* thallium mercury uranium chloride TlHgUCl6 (P-31c): r2SCAN+rVV10 main component Vzz of the EFG tensor at Tl 4.74 ×10²¹ V/m², electric field gradient asymmetry η at the thallium nucleus 0.00, main component Vzz of the EFG tensor at Cl 4.19 ×10²¹ V/m², electric field gradient asymmetry η at the chlorine nucleus 0.67, magnitude of the Cl quadrupole coupling constant 8.28 MHz, highest pure quadrupole resonance frequency of chlorine 4.44 MHz